DFT results

## Ti₂PtNiSi₂ (Pmc2₁)
DFT (PBE) results
cell volume V (12 atoms): 169.2 Å³

## Cd₂Fe(CN)₆ (P3̄1m)
DFT (r2SCAN) results
unit cell volume (Z = 1): 217.9 Å³
volume per atom: 14.53 Å³